{"formula": "Sr2PbO4-type Mn2GeO4", "xc": "r2SCAN+U", "vibrational entropy (50 K) [J/(mol K)]": 4.9, "vibrational entropy (100 K) [J/(mol K)]": 25.9, "vibrational entropy (200 K) [J/(mol K)]": 79.8, "vibrational entropy (298 K) [J/(mol K)]": 128.8, "vibrational entropy (600 K) [J/(mol K)]": 234.5, "vibrational entropy (1000 K) [J/(mol K)]": 319.9}
{"formula": "BiMg2ZrO6", "sg": "R3, No. 146", "xc": "r2SCAN", "vibrational entropy (50 K) [J/(mol K)]": 10, "vibrational entropy (100 K) [J/(mol K)]": 40, "vibrational entropy (200 K) [J/(mol K)]": 118, "vibrational entropy (298 K) [J/(mol K)]": 189, "vibrational entropy (600 K) [J/(mol K)]": 343, "vibrational entropy (1000 K) [J/(mol K)]": 465}
{"formula": "Na2Tl2B10O17", "sg": "C2/c, No. 15", "xc": "r2SCAN", "vibrational entropy (50 K) [J/(mol K)]": 81, "vibrational entropy (100 K) [J/(mol K)]": 180, "vibrational entropy (200 K) [J/(mol K)]": 353, "vibrational entropy (298 K) [J/(mol K)]": 499, "vibrational entropy (600 K) [J/(mol K)]": 868, "vibrational entropy (1000 K) [J/(mol K)]": 1209}
{"formula": "BaAlGeF", "sg": "P4/nmm, No. 129", "xc": "r2SCAN", "vibrational entropy (50 K) [J/(mol K)]": 14.0, "vibrational entropy (100 K) [J/(mol K)]": 43.6, "vibrational entropy (200 K) [J/(mol K)]": 94.8, "vibrational entropy (298 K) [J/(mol K)]": 130.8, "vibrational entropy (600 K) [J/(mol K)]": 197.6, "vibrational entropy (1000 K) [J/(mol K)]": 248.0}
{"formula": "Na2ZnSiO4", "sg": "Pna21, No. 33", "xc": "r2SCAN", "vibrational entropy (50 K) [J/(mol K)]": 12.0, "vibrational entropy (100 K) [J/(mol K)]": 44.0, "vibrational entropy (200 K) [J/(mol K)]": 109.6, "vibrational entropy (298 K) [J/(mol K)]": 163.2, "vibrational entropy (600 K) [J/(mol K)]": 279.2, "vibrational entropy (1000 K) [J/(mol K)]": 375.2}
{"formula": "Cs2P2S6", "sg": "Immm, No. 71", "xc": "r2SCAN+rVV10", "vibrational entropy (50 K) [J/(mol K)]": 63, "vibrational entropy (100 K) [J/(mol K)]": 141, "vibrational entropy (200 K) [J/(mol K)]": 256, "vibrational entropy (298 K) [J/(mol K)]": 338, "vibrational entropy (600 K) [J/(mol K)]": 499, "vibrational entropy (1000 K) [J/(mol K)]": 623}
{"formula": "Sr2Ca2Sb2O", "sg": "I4/mmm, No. 139", "xc": "r2SCAN+rVV10", "vibrational entropy (50 K) [J/(mol K)]": 28.7, "vibrational entropy (100 K) [J/(mol K)]": 91.0, "vibrational entropy (200 K) [J/(mol K)]": 186.9, "vibrational entropy (298 K) [J/(mol K)]": 250.6, "vibrational entropy (600 K) [J/(mol K)]": 368.9, "vibrational entropy (1000 K) [J/(mol K)]": 457.1}
{"formula": "ZnPt3O6", "sg": "Cmmm, No. 65", "xc": "r2SCAN", "vibrational entropy (50 K) [J/(mol K)]": 13, "vibrational entropy (100 K) [J/(mol K)]": 48, "vibrational entropy (200 K) [J/(mol K)]": 121, "vibrational entropy (298 K) [J/(mol K)]": 186, "vibrational entropy (600 K) [J/(mol K)]": 331, "vibrational entropy (1000 K) [J/(mol K)]": 452}
{"formula": "TbFe2B2", "sg": "I4/mmm, No. 139", "xc": "r2SCAN", "vibrational entropy (50 K) [J/(mol K)]": 7.0, "vibrational entropy (100 K) [J/(mol K)]": 28.5, "vibrational entropy (200 K) [J/(mol K)]": 73.0, "vibrational entropy (298 K) [J/(mol K)]": 110.0, "vibrational entropy (600 K) [J/(mol K)]": 187.5, "vibrational entropy (1000 K) [J/(mol K)]": 249.0}
{"formula": "Ti3Zn3N", "sg": "Fd-3m, No. 227", "xc": "r2SCAN", "vibrational entropy (50 K) [J/(mol K)]": 9.1, "vibrational entropy (100 K) [J/(mol K)]": 44.8, "vibrational entropy (200 K) [J/(mol K)]": 121.1, "vibrational entropy (298 K) [J/(mol K)]": 178.5, "vibrational entropy (600 K) [J/(mol K)]": 291.9, "vibrational entropy (1000 K) [J/(mol K)]": 379.4}
{"formula": "AgAlSnSe4", "sg": "I-4, No. 82", "xc": "r2SCAN+rVV10", "vibrational entropy (50 K) [J/(mol K)]": 48.3, "vibrational entropy (100 K) [J/(mol K)]": 112.7, "vibrational entropy (200 K) [J/(mol K)]": 207.2, "vibrational entropy (298 K) [J/(mol K)]": 270.9, "vibrational entropy (600 K) [J/(mol K)]": 388.5, "vibrational entropy (1000 K) [J/(mol K)]": 476.7}
{"formula": "Cu2PdO4", "sg": "P-1", "xc": "r2SCAN", "vibrational entropy (50 K) [J/(mol K)]": 6.3, "vibrational entropy (100 K) [J/(mol K)]": 29.4, "vibrational entropy (200 K) [J/(mol K)]": 84.0, "vibrational entropy (298 K) [J/(mol K)]": 133.0, "vibrational entropy (600 K) [J/(mol K)]": 239.4, "vibrational entropy (1000 K) [J/(mol K)]": 324.8}